DFT results

r2SCAN + spin-orbit coupling gives Ni14RhPt (Amm2) a MCA constant of 0.79 MJ/m³, a magnetocrystalline anisotropy energy of 0.059 meV per magnetic atom, a magnetocrystalline anisotropy field μ₀H_A of 2.6 T, a hardness parameter κ of 1.31, a theoretical (BH)_max of 114 kJ/m³ and a spin magnetisation of 0.76 T.